First-principles data

Crystal; Symmetry; System; lab value; Theory; Remark; Result
wurtzite SiGe; P63mc; -1.2% (0001) biaxial strain; -; PBEsol on HSE06 bands+SOC; doubtful; "directionally averaged electron mobility at 300 K 394.5 cm²/Vs; directionally averaged electron mobility in the plane of the applied strain at T = 300 K 351.8 cm²/Vs; hole mobility μh at 300 K (averaged over directions) 6389 cm²/Vs; mean in-plane hole mobility at 300 K (plane of strain) 8351 cm²/Vs; p-type carrier mobility at 300 K, perpendicular to the plane of applied strain 2465 cm²/Vs"
K2NaLiTe2; P-4m2; -; -; PBEsol on HSE06 bands+SOC; -; "directionally averaged electron mobility at 300 K 91.25 cm²/Vs; 300 K electron mobility parallel to the basal plane 89.94 cm²/Vs; c-axis electron mobility at 300 K 93.86 cm²/Vs"
AlN; F-43m; +3% uniaxial strain along [001]; "unstrained AlN (P63mc): electron mobility 426 cm²/(V s); unstrained AlN (wurtzite, P63mc): hole mobility 14 cm²/(V s) (300 K, intrinsic)"; PBEsol on HSE06 bands+SOC; -; "directionally averaged electron mobility at 300 K 711.0 cm²/Vs; μn (∥ stress, 300 K) 789.0 cm²/Vs; μn (⊥ stress, avg., 300 K) 671.9 cm²/Vs; hole mobility μh at 300 K (averaged over directions) 44.61 cm²/Vs; μh along the stress axis at 300 K 29.90 cm²/Vs; μp (⊥ stress, avg., 300 K) 51.96 cm²/Vs"